Within CHGNet 0.3.0 (machine-learned potential), O8Si3Zr (Fmm2, orthorhombic) is found to have a unit cell volume (48 atoms) of 1004 Å³. AlAs5GaIn3 (Cm, monoclinic) was studied in r2SCAN meta-GGA, where its unit cell volume equals 521.2 Å³ and its number of formula units Z equals 2. Within revPBE+D3(BJ), β-indium(II) selenide is found to have a unit cell volume (Z = 4) of 232.2 Å³. Within DFT (PBEsol), Ga3In4P7 (R3m, rhombohedral) is found to have a unit cell volume (hexagonal axes, 42 atoms) of 970.4 Å³. Within DFT (PBEsol), TiSiO4 (I41md) is found to have a unit cell volume of 218.3 Å³, a number of formula units Z of 4 and a volume per atom of 9.095 Å³. Within DFT (PBEsol), orthorhombic chromium monoboride is found to have a unit cell volume (8 atoms) of 65.08 Å³ and a volume per atom of 8.135 Å³. Within DFT (PBEsol), CrMnTi (I4mm, tetragonal) is found to have a unit cell volume of 73.27 Å³ and a number of atoms in the cell of 6. Ge5Si2 (R3m, rhombohedral) was studied in DFT (PBEsol), where its unit cell volume (hexagonal axes, Z = 6) equals 919.6 Å³. Within HSE06 hybrid DFT, SSe3Zn4 (Pmm2, orthorhombic) is found to have a unit cell volume of 178.6 Å³, a number of atoms in the cell of 8 and a volume per atom of 22.32 Å³. C9U4Zr5 (C2/m, monoclinic) was studied in r2SCAN meta-GGA, where its unit cell volume equals 509.8 Å³ and its number of atoms in the cell equals 36. tungsten monophosphide (WP) (P-6m2, hexagonal) was studied in PET-OMat-S (machine-learned potential), where its unit cell volume (Z = 1) equals 29.20 Å³ and its volume per atom equals 14.60 Å³. CdSSeZn (P3m1, trigonal) was studied in PET-MAD-S 1.6+D3(BJ) (machine-learned potential), where its unit cell volume equals 188.6 Å³, its number of formula units Z equals 2 and its volume per atom equals 23.57 Å³. Within HSE06 hybrid DFT, Ge2Pt2Zn (P-3m1, trigonal) is found to have a unit cell volume of 84.15 Å³ and a number of atoms in the cell of 5. Pd3Ru2Si10 (I4/mmm, tetragonal) was studied in PET-OMat-S (machine-learned potential), where its unit cell volume equals 474.3 Å³, its number of atoms in the cell equals 30 and its volume per atom equals 15.81 Å³. Co6NiRu (Pm, monoclinic) was studied in DFT (PBEsol), where its unit cell volume equals 86.48 Å³, its number of atoms in the cell equals 8 and its volume per atom equals 10.81 Å³. Within DFT (PBEsol), Ag2AlSc4Zn (R-3m, rhombohedral) is found to have a unit cell volume (hexagonal axes, 24 atoms) of 457.6 Å³.